Simulation summary

[r2SCAN+rVV10] film of orthorhombic LaScO3(100) on cubic AlP(110): work of separation = 1.92 J/m², minimum interfacial distance = 1.78 angstrom, interface dipole barrier = -1.48 eV